Calculated properties

Formula; Symmetry; Method; Result
orthorhombic K2Ag2ZrS4; C222, orthorhombic; r²SCAN+rVV10; "unit-cell volume 464.9 Å³; number of atoms in the cell 18"
tetragonal TaPdHg2; P4/mmm, tetragonal; MS-PBEl; "unit-cell volume 72.90 Å³; number of formula units Z 1"
Pb4SeBr6; Cm; r²SCAN+rVV10; "unit-cell volume 675.6 Å³; number of atoms in the cell 22"
triclinic ZnPbSn2P3Sb; P1, triclinic; DFT-LDA; unit-cell volume (Z = 1) 206.9 Å³
Nb; Im-3m; GFN1-xTB (tight binding); "unit-cell volume 38.16 Å³; number of atoms in the cell 2"
orthorhombic Ga5P2As2Sb; Imm2, orthorhombic; PET-MAD-S 1.6 (machine-learned potential); unit-cell volume (20 atoms) 457.0 Å³
trigonal TaNbAs2; P3m1, trigonal; PET-MAD-S 1.6 (machine-learned potential); "unit-cell volume (8 atoms) 150.3 Å³; volume per atom 18.79 Å³"
Mg3CdTe4; P-43m; r²SCANh; unit-cell volume (8 atoms) 272.1 Å³
Y4RhPd2; R-3m; r2SCAN meta-GGA; unit-cell volume (hexagonal axes, 21 atoms) 496.0 Å³
triclinic Gd2W4O15; P-1, triclinic; r²SCAN+U+rVV10; unit-cell volume (42 atoms) 601.9 Å³
trigonal GeSe2; P-3m1, trigonal; vdW-DF3-opt2; "unit-cell volume (Z = 1) 68.04 Å³; volume per atom 22.68 Å³"
zinc-blende CuCl; F-43m; PET-OMAD-S (machine-learned potential); unit-cell volume (8 atoms) 147.8 Å³
β-Sr2SiO4; P2_1/c, monoclinic; rigid-ion Morse (force field); unit-cell volume (Z = 4) 409.9 Å³
Mg2SnSiN4; I-4; r2SCAN meta-GGA; "unit-cell volume 194.9 Å³; number of atoms in the cell 16"
orthorhombic MgZn2Ga3; Cmmm, orthorhombic; OFR2; "unit-cell volume (12 atoms) 194.6 Å³; volume per atom 16.22 Å³"
monoclinic Ti10PdPt; C2/m, monoclinic; EAM (force field); "unit-cell volume 418.3 Å³; number of formula units Z 2; volume per atom 17.43 Å³"